Simulation summary

## Cs4Te3Se2S (P1)
r2SCAN+rVV10 results
volume of the unit cell (10 atoms): 393.7 Å³